Computed values

According to r2SCAN + spin-orbit coupling, O4 Rh1 Sb1 (I41md, tetragonal) (remark: The undoped crystal's own electrons and holes change the coefficient by 10 μV/K or more up to 10¹⁸ per cm³ at 600 K and up to 10²⁰ at 900 K, and the second set's often at heavier doping and lower temperature too. Those values, of which some even have their sign reversed, hang on the gap, and on giving electrons and holes the same relaxation time. r2SCAN usually makes a gap too narrow. HSE06 gives these bands a gap of 1.98 eV) has a σ/τ (undoped, 600 K) of 0.0089 ×10¹⁸ per Ω m s and a σ/τ (undoped, 900 K) of 0.17 ×10¹⁸ per Ω m s.
According to r2SCAN + spin-orbit coupling, monoclinic SiAs (remark: The undoped crystal's own electrons and holes change the coefficient by 10 μV/K or more up to 10¹⁸ per cm³ at 900 K, and the second set's often at heavier doping and lower temperature too. Those values hang on the gap, and on giving electrons and holes the same relaxation time. r2SCAN usually makes a gap too narrow. HSE06 gives these bands a gap of 1.52 eV) has a σ/τ (undoped, 600 K) of 0.00010 ×10¹⁸ per Ω m s and a σ/τ (undoped, 900 K) of 0.0087 ×10¹⁸ per Ω m s.
According to r2SCAN + spin-orbit coupling, Ba2 Bi2 Sr1 (Cmc21, orthorhombic) (remark: The undoped crystal's own electrons and holes change the coefficient by 10 μV/K or more up to 10¹⁹ per cm³ at 900 K, and the second set's often at heavier doping and lower temperature too. Those values hang on the gap, and on giving electrons and holes the same relaxation time. r2SCAN usually makes a gap too narrow. HSE06 gives these bands a gap of 0.88 eV) has a σ/τ (undoped, 600 K) of 0.0024 ×10¹⁸ per Ω m s and a σ/τ (undoped, 900 K) of 0.050 ×10¹⁸ per Ω m s.
According to r2SCAN + spin-orbit coupling, Ba3 S2 Te1 (P-3m1, trigonal) has a σ/τ (undoped, 900 K) of 0.00030 ×10¹⁸ per Ω m s.
According to HSE06 + spin-orbit coupling, Bi2 O2 S1 (I4/mmm, tetragonal) has an undoped electrical conductivity over relaxation time along the a axis at 900 K of 0.012 ×10¹⁸ per Ω m s and an intrinsic σ/τ along c at 900 K of 0.0034 ×10¹⁸ per Ω m s.
According to HSE06 + spin-orbit coupling, ε-Ag2V4O11 (C2/m, monoclinic) has a ratio of electrical conductivity to relaxation time along the highest-conductivity axis at 900 K without doping of 0.00033 ×10¹⁸ per Ω m s, a second-largest eigenvalue of the σ/τ tensor at zero doping and 900 K of 4e-05 ×10¹⁸ per Ω m s and a smallest eigenvalue of the σ/τ tensor at zero doping and 900 K of 1.8e-05 ×10¹⁸ per Ω m s.
At the r2SCAN + spin-orbit coupling level, LuCuS2 (P3m1) shows an undoped electrical conductivity over relaxation time along the a axis at 900 K of 0.00087 ×10¹⁸ per Ω m s and an intrinsic σ/τ along c at 900 K of 0.00034 ×10¹⁸ per Ω m s.
According to r2SCAN + spin-orbit coupling, Cd2TeS (P-4m2) (remark: The undoped crystal's own electrons and holes change the coefficient by 10 μV/K or more up to 10¹⁸ per cm³ at 900 K, and the second set's often at heavier doping and lower temperature too. Those values hang on the gap, and on giving electrons and holes the same relaxation time. r2SCAN usually makes a gap too narrow. HSE06 gives these bands a gap of 1.15 eV) has a σ/τ (undoped, 600 K) of 0.0015 ×10¹⁸ per Ω m s and a σ/τ (undoped, 900 K) of 0.037 ×10¹⁸ per Ω m s.